Computed values

ZrAg3 [Pm-3m], with the lattice vectors of VAg3 | LDA | density of electronic states g(E) within roughly 0.2 eV on either side of the Fermi level: 1.390 states/eV per atom | mean carrier speed at the Fermi energy: 2.639 10⁵ m/s
CaRh2GaSi [I4mm], at 15 gigapascals | PBEsol | density of electronic states g(E) within roughly 0.2 eV on either side of the Fermi level: 0.398 states/eV per atom